Calculations on VScO4 (space group P2/c, No. 13) with PET-OMat-S (machine-learned potential) yield a cell volume (12 atoms) of 130.9 Å³ and a volume per atom of 10.91 Å³. Calculations on LaCd5Sr4 (space group P4/mmm, No. 123) with r2SCAN+rVV10 yield a cell volume V of 316.5 Å³ and a number of formula units Z of 1. Calculations on C8H14O6S2 (space group P-1, No. 2) with rVV10 yield a cell volume of 271.1 Å³ and a number of atoms in the cell of 30. Calculations on PuPbLiO5 (space group C2/c, No. 15) with r2SCAN yield a volume of the conventional unit cell (32 atoms) of 486.7 Å³ and a volume per atom of 15.21 Å³. With SevenNet-l3i5 (machine-learned potential), we obtain for Ni4PdCo2Mn (space group P-4m2, No. 115) a volume of the conventional unit cell of 92.48 Å³ and a number of atoms in the cell of 8. With PET-OMat-S (machine-learned potential), we obtain for In2S3 (space group C2/m, No. 12) a conventional cell volume (20 atoms) of 480.5 Å³. With r2SCAN, we obtain for π-phase Al9FeMg3Si5 a volume of the unit cell (18 atoms) of 294.7 Å³. With PBEsol, we obtain for ZnIr3Sc2 (space group P-3m1, No. 164) a unit cell volume (6 atoms) of 91.11 Å³. Calculations on TiO2 (space group P42/nmc, No. 137) with PW91 yield a cell volume (Z = 2) of 61.00 Å³ and a volume per atom of 10.17 Å³. Calculations on ZrTl2Cl4Br2 (space group C2/m, No. 12) with PET-OMat-S (machine-learned potential) yield a unit-cell volume of 607.6 Å³ and a number of formula units Z of 2. Calculations on SnCaK2S4 (space group I-42m, No. 121) with r2SCAN+rVV10 yield a volume of the conventional unit cell (Z = 2) of 409.4 Å³. With r2SCAN, we obtain for MgMn5S8 (space group I-4m2) a volume of the conventional unit cell (28 atoms) of 532.8 Å³.